Simulation summary

r2SCAN + SOC predicts that orthorhombic Ag2GeS3 in Imm2, orthorhombic (remark: The undoped crystal's own electrons and holes change the coefficient by 10 μV/K or more up to 10¹⁹ per cm³ at 300 K, up to 10²⁰ at 600 K and up to 10²⁰ at 900 K, and the second set's often at heavier doping and lower temperature too. Those values, of which some even have their sign reversed, hang on the gap, and on giving electrons and holes the same relaxation time. r2SCAN usually makes a gap too narrow. HSE06 gives these bands a gap of 0.80 eV) has an electrical conductivity per relaxation time σ/τ of the undoped material at room temperature of 0.094 ×10¹⁸ per Ω m s, an electrical conductivity per relaxation time σ/τ of the undoped material at 600 K of 0.91 ×10¹⁸ per Ω m s and an electrical conductivity per relaxation time σ/τ of the undoped material at 900 K of 2.5 ×10¹⁸ per Ω m s.
HSE06 + SOC predicts that Ca2Mg2CuP3 in P63/mmc has a σ_aa/τ at zero doping and T = 600 K of 0.00019 ×10¹⁸ per Ω m s and a σ_aa/τ at zero doping and T = 900 K of 0.014 ×10¹⁸ per Ω m s.
HSE06 + SOC predicts that orthorhombic IrScGe in Pnma, orthorhombic has a relaxation-time-normalized electrical conductivity of the undoped crystal parallel to the c axis at room temperature of 16 ×10¹⁸ per Ω m s, a relaxation-time-normalized electrical conductivity of the undoped crystal parallel to the c axis at 600 K of 24 ×10¹⁸ per Ω m s and a relaxation-time-normalized electrical conductivity of the undoped crystal parallel to the c axis at 900 K of 33 ×10¹⁸ per Ω m s.
r2SCAN + SOC predicts that monoclinic Se2S in C2, monoclinic has an electrical conductivity per relaxation time σ/τ of the undoped material at 900 K of 0.0021 ×10¹⁸ per Ω m s.
HSE06 + SOC gives monoclinic Ga3AsTeSe2 in Cm, monoclinic a ratio of electrical conductivity to relaxation time along the highest-conductivity axis at 600 K without doping of 0.0012 ×10¹⁸ per Ω m s, a ratio of electrical conductivity to relaxation time along the highest-conductivity axis at 900 K without doping of 0.035 ×10¹⁸ per Ω m s, a σ_2/τ (undoped, 600 K) of 0.00089 ×10¹⁸ per Ω m s, a σ_2/τ (undoped, 900 K) of 0.026 ×10¹⁸ per Ω m s, an intrinsic conductivity per relaxation time σ/τ at 600 K along the least conductive axis of 0.00044 ×10¹⁸ per Ω m s and an intrinsic conductivity per relaxation time σ/τ at 900 K along the least conductive axis of 0.012 ×10¹⁸ per Ω m s.
r2SCAN + SOC gives monoclinic GaInCu2Te2Se2 in C2, monoclinic (remark: The undoped crystal's own electrons and holes change the coefficient by 10 μV/K or more up to 10¹⁹ per cm³ at 600 K and up to 10¹⁹ at 900 K, and the second set's often at heavier doping and lower temperature too. Those values, of which some even have their sign reversed, hang on the gap, and on giving electrons and holes the same relaxation time. r2SCAN usually makes a gap too narrow. HSE06 gives these bands a gap of 0.84 eV) a ratio of electrical conductivity to relaxation time along the highest-conductivity axis at room temperature without doping of 0.0059 ×10¹⁸ per Ω m s, a ratio of electrical conductivity to relaxation time along the highest-conductivity axis at 600 K without doping of 0.21 ×10¹⁸ per Ω m s, a ratio of electrical conductivity to relaxation time along the highest-conductivity axis at 900 K without doping of 0.86 ×10¹⁸ per Ω m s, a σ_2/τ (undoped, 300 K) of 0.0048 ×10¹⁸ per Ω m s, a σ_2/τ (undoped, 600 K) of 0.18 ×10¹⁸ per Ω m s and a σ_2/τ (undoped, 900 K) of 0.74 ×10¹⁸ per Ω m s.
r2SCAN + SOC predicts that tetragonal CuLi3O3 in P42/mnm, tetragonal (remark: The undoped crystal's own electrons and holes change the coefficient by 10 μV/K or more up to 10¹⁸ per cm³ at 900 K, and the second set's often at heavier doping and lower temperature too. Those values hang on the gap, and on giving electrons and holes the same relaxation time. r2SCAN usually makes a gap too narrow; The holes are so heavy that they may hop rather than move in bands, which the calculation assumes) has an electrical conductivity per relaxation time σ/τ of the undoped material at 900 K of 0.00097 ×10¹⁸ per Ω m s.
r2SCAN + SOC predicts that 6-manganese tetraphosphide (remark: The undoped crystal's own electrons and holes change the coefficient by 10 μV/K or more up to 10¹⁸ per cm³ at 600 K and up to 10¹⁹ at 900 K, and the second set's often at heavier doping and lower temperature too. Those values hang on the gap, and on giving electrons and holes the same relaxation time. r2SCAN usually makes a gap too narrow) has a ratio of electrical conductivity to relaxation time along the highest-conductivity axis at 600 K without doping of 0.014 ×10¹⁸ per Ω m s, a ratio of electrical conductivity to relaxation time along the highest-conductivity axis at 900 K without doping of 0.21 ×10¹⁸ per Ω m s, a σ_2/τ (undoped, 600 K) of 0.010 ×10¹⁸ per Ω m s and a σ_2/τ (undoped, 900 K) of 0.16 ×10¹⁸ per Ω m s.
r2SCAN + SOC predicts that In2TeSe4 in I4/m has an electrical conductivity per relaxation time σ/τ of the undoped material at 900 K of 0.0011 ×10¹⁸ per Ω m s.
r2SCAN + SOC predicts that tetragonal Cr2AgYO8 in I-4, tetragonal (remark: The undoped crystal's own electrons and holes change the coefficient by 10 μV/K or more up to 10¹⁸ per cm³ at 900 K, and the second set's often at heavier doping and lower temperature too. Those values hang on the gap, and on giving electrons and holes the same relaxation time. r2SCAN usually makes a gap too narrow. HSE06 gives these bands a gap of 2.37 eV; The holes are so heavy that they may hop rather than move in bands, which the calculation assumes) has a σ_aa/τ at zero doping and T = 900 K of 0.0046 ×10¹⁸ per Ω m s and a relaxation-time-normalized electrical conductivity of the undoped crystal parallel to the c axis at 900 K of 0.0014 ×10¹⁸ per Ω m s.
r2SCAN + SOC predicts that rhombohedral antimony(III) telluride in R-3m, rhombohedral (remark: The undoped crystal's own electrons and holes change the coefficient by 10 μV/K or more up to 10¹⁸ per cm³ at 300 K, up to 10¹⁹ at 600 K and up to 10²⁰ at 900 K, and the second set's often at heavier doping and lower temperature too. Those values hang on the gap, and on giving electrons and holes the same relaxation time. r2SCAN usually makes a gap too narrow. HSE06 gives these bands a gap of 0.04 eV) has an electrical conductivity per relaxation time σ/τ of the undoped material at room temperature of 0.21 ×10¹⁸ per Ω m s, an electrical conductivity per relaxation time σ/τ of the undoped material at 600 K of 2.0 ×10¹⁸ per Ω m s and an electrical conductivity per relaxation time σ/τ of the undoped material at 900 K of 5.5 ×10¹⁸ per Ω m s.